- CrCuSe$_{2}$ in R3m, no. 160: DFT (r2SCAN) effective mass of electrons 2.46 m_0